Computed values

PBEsol gives Ca6S5Te (space group C2/m) (remark: doubtful) a mean electron mass of 0.40 m_e.

r²SCAN+rVV10 predicts that Mg4NCl5 (space group C2/m) has a mean electron mass of 0.37 m_e.

PBEsol gives HgZn2SSe2 (space group I-4m2) a mean electron mass of 0.05 m_e.

PBEsol gives YTl2BiSe2S2 (space group P2/m) a mean electron mass of 0.17 m_e.

SG4 gives MgCaZn3Te5 (space group Imm2) a mean electron mass of 0.13 m_e.

r²SCAN+rVV10 predicts that K3CeHo2S6 (space group C2/m) has a mean electron mass of 0.74 m_e.

r2SCAN predicts that Sr2ZnO3 (space group Immm) has a mean electron mass of 0.55 m_e.

r²SCAN+U gives RaY2NiO5 (space group Immm) a mean electron mass of 0.78 m_e.

rVV10 gives CH6BF4N3 (space group R3m) (at 2 GPa) (remark: doubtful) a mean electron mass of 2.24 m_e.

HSE06 gives Pb5HgSeTe5 (space group P3m1) a mean electron mass of 0.17 m_e.

r2SCAN gives BaCaPdO3 (space group C2/m) a mean electron mass of 0.51 m_e.

r²SCAN+rVV10 predicts that FrPbBiCl6 (space group P312) has a mean electron mass of 0.86 m_e.

r2SCAN gives Cs2SnGeF2Br4 (space group Pm) a mean electron mass of 0.63 m_e.

r²SCAN+rVV10 predicts that YInTe2 (space group P2/m) has a mean electron mass of 0.60 m_e.

WC gives Ag3TlZrS4 (space group P-43m) (cell parameters taken from Ag3TlTiS4) (remark: doubtful) a mean electron mass of 0.60 m_e.

r²SCAN+rVV10 gives C16H12Mn3N2O16 (space group P-1) a mean electron mass of 4.50 m_e.

r²SCAN+rVV10 gives In5AlCl8 (space group F-43m) a mean electron mass of 1.50 m_e.

r2SCAN gives K2RhAgH6 (space group P-3m1) a mean electron mass of 0.66 m_e.

r²SCAN+U predicts that BaMgCrF7 (space group P2_1/c) has a mean electron mass of 19.00 m_e.

r2SCAN gives Zn2Hg2SSeTe2 (space group Fmm2) (remark: doubtful: the gap is so narrow that the bands may be inverted) a mean electron mass of 0.04 m_e.

r²SCAN+rVV10 predicts that K2Li4BiSb (space group Pmm2) has a mean electron mass of 0.24 m_e.

PBEsol gives Na3Ag2AuC6 (space group C2/m) a mean electron mass of 0.31 m_e.

LDA gives MoH3F3 (space group R3m) a mean electron mass of 2.53 m_e.

r²SCAN+U gives Fe3O2(BO3) (space group P2/m) a mean electron mass of 1.80 m_e.